| Crystal | Symmetry | Method | Remark | Result |
|---|---|---|---|---|
| AuCuSn2 | P-3m1 | revPBE+D3(BJ) | - | conventional cell volume (4 atoms) 81.06 Å³ |
| monoclinic AlBN2 | #8 | PBE | - | conventional cell volume 141.5 Å³; number of formula units Z 4; volume per atom 8.842 Å³ |
| RhGe4 | P3121 | r2SCAN | - | conventional cell volume (Z = 3) 261.9 Å³ |
| cerussite (lead(II) carbonate) | #62 | HSE06+D3 | D3 may have made this false | conventional cell volume 268.0 Å³; number of formula units Z 4 |